At the r2SCAN meta-GGA level, Ba3Ni2Zn4 (C2/m) shows a bulk modulus K of 36 GPa. At the r2SCAN meta-GGA level, Y2Sc5Zr (#55) shows a heat of formation of 0.11 eV atom⁻¹.